Calculated properties

Task: estimate the r2SCANh result for Zn16Ti16O47Se (P1).
Answer: cell volume (80 atoms) 832.8 Å³